Calculated properties

Within r²SCAN, Heusler Co2TiAl is found to have a unit cell volume of 197.1 Å³ and a number of atoms in the cell of 16.
Within r²SCAN, Pr3ReO7 (space group Cmcm) is found to have a cell volume of 632.3 Å³ and a number of atoms in the cell of 44.
Within r2SCAN+rVV10, GeSe2 (space group P21/c) is found to have a unit cell volume of 331.1 Å³ and a number of atoms in the cell of 12.
Within r²SCAN, Pb2CdBeSe4 (space group P3m1) is found to have a volume of the unit cell (8 atoms) of 237.8 Å³.
Within BEEF-vdW, β-Sc(IO3)3 (space group P63) is found to have a cell volume V of 454.2 Å³ and a number of formula units Z of 2.
Zr6C2N (space group P-31m) was studied in r²SCAN, where its unit cell volume equals 153.4 Å³, its number of atoms in the cell equals 9 and its volume per atom equals 17.04 Å³.
Within r2SCAN+U, Sr2MnO3(OH) (space group P21) is found to have a unit cell volume of 200.5 Å³ and a number of formula units Z of 2.
Within LDA, KBiNb2O6 (space group I-42m) is found to have a volume of the unit cell (Z = 2) of 247.3 Å³.
Within MACE-MPA-0 (machine-learned potential), Fe2Co4Si3Ge (space group Pmm2) is found to have a volume of the conventional unit cell of 120.9 Å³, a number of atoms in the cell of 10 and a volume per atom of 12.09 Å³.
ZnSiO3 (space group Ibam) was studied in PBEsol (remark: doubtful: a label or description may not fit the structure that was computed), where its cell volume equals 560.1 Å³ and its number of formula units Z equals 8.
LaRuSi (space group P4/nmm) was studied in r2SCAN+rVV10, where its unit cell volume equals 127.5 Å³, its number of formula units Z equals 2 and its volume per atom equals 21.25 Å³.
Within r²SCAN, zuktamrurite (FeP2) is found to have a unit-cell volume (6 atoms) of 75.42 Å³.
Within PBEsol, Sc2C (space group Fd-3m) is found to have a cell volume V (Z = 16) of 827.2 Å³ and a volume per atom of 17.23 Å³.
elpasolite Cs2AgInCl6 was studied in vdW-DF-cx, where its conventional cell volume equals 1131 Å³ and its number of atoms in the cell equals 40.
KRbAu2 (space group Fm-3m) was studied in PET-OMAD-S (machine-learned potential), where its volume of the conventional unit cell equals 496.1 Å³ and its number of formula units Z equals 4.
Within MACE-MPA-0 (machine-learned potential), Cu2ZnGeSTe3 (space group Cm) is found to have a unit cell volume of 413.2 Å³ and a number of formula units Z of 2.
Within optPBE-vdW, Zn5S3Se2 (space group C2) is found to have a unit cell volume (20 atoms) of 435.3 Å³.
Within PBE+D3(BJ), Se5S (space group C2) is found to have a unit cell volume of 289.7 Å³ and a number of atoms in the cell of 12.
Zr2PbC MAX phase was studied in PBEsol, where its unit cell volume equals 145.4 Å³ and its number of atoms in the cell equals 8.
Within MS1, TaRhNi2 (space group I-4m2) is found to have a conventional cell volume of 102.7 Å³ and a number of atoms in the cell of 8.
tetragonal Cd3P2 was studied in OFR2, where its unit cell volume (Z = 8) equals 935.6 Å³ and its volume per atom equals 23.39 Å³.
WN (space group P63/mmc) was studied in TPSS, where its cell volume equals 40.43 Å³, its number of atoms in the cell equals 4 and its volume per atom equals 10.11 Å³.
NbSSe (space group P-3m1) was studied in GFN1-xTB (tight binding), where its cell volume V equals 102.2 Å³ and its number of formula units Z equals 2.
AgFeO2 (space group R-3m) was studied in PBEsol, where its volume of the unit cell (hexagonal axes, 12 atoms) equals 129.7 Å³.